Within r2SCAN, B2 NiMn is found to have a formation energy from the elements of -0.29 eV per atom.
Within r2SCAN, Ag6Se2S in No. 15 is found to have a silver 4d occupation number per atom of 9.8, a normalized first moment of the occupied Ag 4d projected density of states about the VBM of -4.07 eV, a selenium 4p occupation number per atom of 4.8, a normalized first moment of the occupied Se 4p projected density of states about the VBM of -3.07 eV, a sulfur 3p occupation number per atom of 4.9 and a normalized first moment of the occupied S 3p projected density of states about the VBM of -3.21 eV.
Within r2SCAN, a (10-10)-oriented surface of Sn3Ca9O2 in No. 164 (outermost layer 2 Ca, subsurface CaSnO, 2 Ca and CaSnO) is found to have a workfunction of 3.08 eV.
Within BEEF-vdW, GaHg2AgTe4 in No. 121 (biaxial ε_∥ = -2.4%, (001) plane) (remark: without LO-TO splitting) is found to have an ω_max(Γ) of 179 cm⁻¹.
Ge(110) covered by PrOBr(001), lattice match 4 was studied in r²SCAN+rVV10, where its work of interfacial separation equals 0.255 J/m2, its shortest distance across the interface equals 3.04 Å and its dipole potential step across the interface equals 0.0430 eV.
A (11-20)-oriented surface of CuSr in No. 166 (6.4 Å thick) was studied in BEEF-vdW, where its workfunction equals 3.04 eV.
Cu2Sr2S3 in No. 12 was studied in r2SCAN, where its average atomic basin volume of strontium from Bader analysis equals 18.4 Å3, its average atomic basin volume of copper from Bader analysis equals 16.7 Å3 and its average atomic basin volume of sulfur from Bader analysis equals 28.9 Å3.
Li2B2S5 in No. 63 was studied in r2SCAN, where its G equals 9.4 GPa, its elastic modulus (E) equals 24.5 GPa, its transverse contraction ratio equals 0.30, its D_calc equals 1.82 g/cc, its incompressibility K equals 19.5 GPa and its Ranganathan–Ostoja-Starzewski anisotropy index equals 0.89.
Within r2SCAN, ABW-type AlCsSiO4 (absolute temperature 300 K) is found to have a median speed of the phonons responsible for heat conduction along the easiest heat-flow direction of 2.5 km/s.
Within r²SCAN+rVV10, AlBa2SbSe5 in No. 36 (absolute temperature 300 K) is found to have a frequency at 50% cumulative lattice thermal conductivity of 37 cm⁻¹ and a frequency at 90% cumulative lattice thermal conductivity of 157 cm⁻¹.
SnWO4 in Pnna was studied in strained cells' levels (r²SCAN, without spin-orbit coupling), where its deformation potential Ξ of the conduction band equals 3.9 eV.
Within r2SCAN, Ag4SeS in No. 99 is found to have a calculated VBM–CBM gap of 0.79 eV.
Within HSE06, NbAlO4 in No. 65 is found to have a magnetization M of 0.00 μB per atom.
Bi3YS6 in No. 11 was studied in phonons at Γ and the response to a field (r²SCAN+rVV10), where its static dielectric constant used in AMSET equals 33.9 and its effective phonon energy for polar optical scattering equals 27 meV.
Within r2SCAN, SrIn6Ga2 in P4/mmm is found to have an elastic stiffness C11 of 57.9 GPa, an elastic stiffness C12 of 36.8 GPa, an elastic stiffness C13 of 34.2 GPa, an elastic stiffness C33 of 57.8 GPa, an elastic stiffness C44 of 3.0 GPa and an elastic stiffness C66 of 16.2 GPa.
The indium self-interstitial in InScTe3 in No. 36 (at the defect's most favorable μ limit) was studied in r²SCAN+rVV10 with HSE06 band edges (remark: further charges may be stable), where its formation energy (E_F = E_g/2) equals 1.33 eV.
Within r²SCAN shifted to the HSE06 gap, Tl2Ca2PuO6 in C2/m is found to have a calculated blueshift of the absorption onset from the bandgap of 0.88 eV, a photon energy hν at the 10 per micron onset of direct absorption of 4.05 eV, an absorption coefficient at 589 nm from direct transitions of 0.00 per μm and a photovoltaic efficiency limit of a 0.5 μm film from direct optical transitions of 4.7 %.
Within r2SCAN, ilmenite-type SnCdO3 (under uniaxial strain of +1% in the [11-20] direction) is found to have a strain energy of 0.729 meV/atom and a uniaxial normal stress (compression negative) of 1.798 GPa.
Ga2Ti2Y in No. 139 was studied in r2SCAN, where its formation energy from the elements equals -0.52 eV per atom.
Within r²SCAN+U, Fr2NpO2Br4 in P21/c is found to have a bromine 4p occupation number per atom of 5.4 and a normalized first moment of the occupied Br 4p projected density of states about the VBM of -0.80 eV.
Within r²SCAN+U, Mo2VInO8 in No. 164 is found to have a V/N of 17.0 Å^3/atom.
A (0 0 1)-oriented surface of Pt2Pd2Co in No. 139 (outermost layer Pd, subsurface Pt) was studied in r2SCAN, where its surface energy σ equals 1.76 J/m2.
CuTlAsO4 in No. 15 was studied in r2SCAN, where its m_e*[010] equals 2.9 mₑ and its effective electron mass along a* equals 19 mₑ.
Within r2SCAN, AlCo3Fe5Nb3 in No. 156 is found to have a D_calc of 8.05 g/cc.